{"compound": "Ga3P2As", "space_group": "I-4m2", "method": "HSE06", "unit cell volume [Å³]": 253.7, "number of formula units Z": 2}
{"compound": "RbKCa2P2", "space_group": "P4mm", "method": "TPSSh", "unit cell volume [Å³]": 195.6, "number of formula units Z": 1, "volume per atom [Å³]": 32.60}